Task: estimate the DFT (PBEsol) result for SnPb2CGe2 (I-4m2).
Answer: near-Fermi-level density of states (DOS, window half-width ≈ 0.2 eV) 0.288 states/eV per atom, Voigt–Reuss–Hill shear modulus 20.80 GPa, VRH Young's modulus 55.48 GPa, elastic constant C11 77.48 GPa, elastic constant C12 46.44 GPa and elastic constant C13 44.50 GPa

Q: What does HSE06 hybrid DFT give for Tl3MoF7 (Cm, #8)?
A: The calculated bandgap energy is 2.9 eV.

Q: What does r2SCAN meta-GGA give for Ta2Cr3Si (R-3m, #166)?
A: The number of electrons in occupied 5d states per Ta atom is 4.0, the centroid of the occupied Ta 5d PDOS (EF = 0) is -2.35 eV, the number of electrons in occupied 3d states per Cr atom is 5.2, the centroid of the occupied Cr 3d PDOS (EF = 0) is -2.13 eV, the number of electrons in occupied 3p states per Si atom is 2.9 and the centroid of the occupied Si 3p PDOS (EF = 0) is -4.32 eV.

Task: estimate the r2SCAN+rVV10 result for Rb3Ac2UTe6 (C2/m, #12).
Answer: mh* along a 18 m₀ and mh* along b 18 m₀